Simulation summary

Within DFT (LDA), InAlO₃ in R3m is found to have an electron effective mass m* of 0.28 m_0.

monoclinic scandium oxyfluoride in P2₁/c was studied in DFT (r2SCAN), where its electron effective mass m* equals 2.59 m_0.

C₁₂H₁₆Cl₄N₂O₆Pt in P1̄ (at 8 GPa) was studied in r2SCAN+D3(BJ), where its electron effective mass m* equals 1.27 m_0.

In3Al2As4Sb in Imm2 was studied in hybrid DFT (HSE06), where its electron effective mass m* equals 0.07 m_0.

Within r2SCAN+U, Mg₂ScMoO₆ in P1 is found to have an electron effective mass m* of 5.50 m_0.

SrZn₂O₃ in Immm was studied in DFT (r2SCAN), where its electron effective mass m* equals 0.31 m_0.

CoMn2O6 in P-31m was studied in r2SCAN+U+rVV10, where its electron effective mass m* equals 1.60 m_0.

Within r2SCAN+rVV10+SOC, AgCuIn₂Se₂S₂ in P1 is found to have an electron effective mass m* of 0.06 m_0.

Within r2SCAN+rVV10, monosilane (SiH₄) in C2/c (at 2 GPa) is found to have an electron effective mass m* of 0.56 m_0.

MgSn₅O₆ in P4mm ((001) plane strained biaxially by -2%) was studied in r2SCAN+D3(BJ) (remark: doubtful: the gap is so narrow that the bands may be inverted), where its electron effective mass m* equals 0.37 m_0.

Within DFT (r2SCAN), Na₄Au₂PBi in Amm2 (remark: doubtful) is found to have an electron effective mass m* of 0.14 m_0.

Within DFT (LDA), CsRbNaYCl₆ in F4̄3m is found to have an electron effective mass m* of 0.84 m_0.

C₁₂H₆Cl₂N₄O₅ in P1̄ was studied in r2SCAN+rVV10, where its electron effective mass m* equals 6.70 m_0.

Ac₂SeH₄ in R3̄m was studied in DFT (PBEsol), where its electron effective mass m* equals 0.48 m_0.

Within r2SCAN+rVV10, C₁₆H₁₉CrS₂ in P1̄ is found to have an electron effective mass m* of 8.10 m_0.

Within DFT (r2SCAN), silver(I) nitrate (AgNO₃) in R3m is found to have an electron effective mass m* of 0.96 m_0.